| compound | space group | method | remark | result |
|---|---|---|---|---|
| WNb$_{2}$MoAs$_{4}$ | Pmm2 | r²SCAN | - | conventional cell volume 134.9 Å³; number of formula units Z 1; volume per atom 16.86 Å³ |
| Ba$_{3}$SrSn$_{4}$O$_{12}$ | Pmmm | r²SCAN | - | unit cell volume (20 atoms) 278.4 Å³ |
| Cd2Zn3S4Te | R3m | r²SCAN | - | volume of the unit cell (hexagonal axes) 702.8 Å³; number of formula units Z 3 |
| TiFe$_{3}$In$_{2}$ | P4/mmm | GGA-PBEsol | - | volume of the conventional unit cell 86.33 Å³; number of formula units Z 1; volume per atom 14.39 Å³ |
| beta-B$_{2}$O$_{3}$ | Cmc2$_{1}$ | MACE-MPA-0 (machine-learned potential) | - | volume of the conventional unit cell 151.6 Å³; number of atoms in the cell 20 |
| InSnIBr$_{2}$ | C2/m | HSE06 | - | cell volume 813.1 Å³; number of atoms in the cell 20; volume per atom 40.66 Å³ |
| LiGeCl$_{3}$ | P6$_{3}$ | r²SCAN | - | volume of the unit cell 246.4 Å³; number of atoms in the cell 10 |
| Ba$_{6}$MgPbO$_{2}$ | Fm$\bar{3}$m | HSE06 | - | unit-cell volume 1359 Å³; number of atoms in the cell 40; volume per atom 33.97 Å³ |
| SrMg$_{2}$Rh | R3m | SevenNet-l3i5 (machine-learned potential) | - | cell volume (hexagonal axes) 320.1 Å³; number of atoms in the cell 12 |
| Cu2ZnSnS4 | I-42m | GGA-PBEsol | - | volume of the unit cell (16 atoms) 311.0 Å³ |
| Pb$_{2}$BiNbO$_{6}$ | P4/mmm | MACE-MPA-0 (machine-learned potential) | - | volume of the conventional unit cell 156.7 Å³; number of atoms in the cell 10; volume per atom 15.67 Å³ |
| SnSi$_{9}$C$_{2}$ | Cm | GGA-PBEsol | - | unit cell volume 412.3 Å³; number of atoms in the cell 24; volume per atom 17.18 Å³ |
| MnCoPdNi | Pmm2 | GGA-PBEsol | - | unit cell volume 48.77 Å³; number of atoms in the cell 4; volume per atom 12.19 Å³ |
| Rb2Ge2O5 | C2/c | HSE06 | - | volume of the unit cell (72 atoms) 1406 Å³ |
| Ni2AuSn | Fm-3m | GGA-PBE | - | conventional cell volume 239.1 Å³; number of atoms in the cell 16 |
| Ni$_{2}$AuAg$_{3}$ | P4/mmm | optB88-vdW | - | unit-cell volume (6 atoms) 92.07 Å³ |
| gamma′-Ni$_{3}$Al | - | GGA-PBE | - | conventional cell volume (Z = 1) 45.44 Å³; volume per atom 11.36 Å³ |
| Pb2HfZrO6 | P4/mmm | GGA-PBE | - | unit cell volume (10 atoms) 145.3 Å³ |
| rock-salt ZnO | Fm-3m | GGA-PBE | - | unit cell volume (8 atoms) 81.18 Å³ |
| FePd | Pm-3m | MACE-MPA-0 (machine-learned potential) | not the ground state | cell volume V 28.70 Å³; number of formula units Z 1; volume per atom 14.35 Å³ |
| CsNaTlSb | R3m | HSE06 | - | volume of the conventional unit cell (hexagonal axes, Z = 3) 485.5 Å³ |
| Ce3Tl | Pm-3m | SevenNet-l3i5 (machine-learned potential) | - | volume of the unit cell 112.3 Å³; number of atoms in the cell 4; volume per atom 28.07 Å³ |
| CaO$_{2}$ | P3$_{1}$21 | r²SCAN+rVV10 | - | unit cell volume (Z = 3) 113.2 Å³ |
| LiCuTi$_{2}$O$_{3}$ | P4/mmm | r²SCAN | - | unit cell volume 68.11 Å³; number of atoms in the cell 7 |
| zinc-blende AlP | - | MACE-MPA-0+D3(BJ) (machine-learned potential) | - | cell volume (Z = 4) 161.0 Å³ |
| Cu$_{2}$GaBS$_{4}$ | I$\bar{4}$ | GGA-PBEsol | - | unit cell volume (Z = 2) 255.2 Å³ |
| KMgAs | P4/nmm | GGA-PBE | - | unit-cell volume 164.5 Å³; number of atoms in the cell 6 |
| NaAg$_{2}$PS$_{4}$ | I$\bar{4}$2m | PBE+D4 | - | unit-cell volume (Z = 2) 350.4 Å³ |
| TmInTe$_{2}$ | R$\bar{3}$m | MACE-MPA-0 (machine-learned potential) | - | unit cell volume (hexagonal axes) 407.3 Å³; number of formula units Z 3 |
| Ho$_{2}$V$_{4}$Rh | Cmcm | GGA-PBE | - | volume of the conventional unit cell 505.7 Å³; number of atoms in the cell 28 |
| antifluorite K$_{2}$Se | - | GGA-PBE | - | cell volume V (12 atoms) 463.2 Å³; volume per atom 38.60 Å³ |
| CdTiTa | P4/nmm | SG4 | - | volume of the unit cell 109.0 Å³; number of atoms in the cell 6; volume per atom 18.17 Å³ |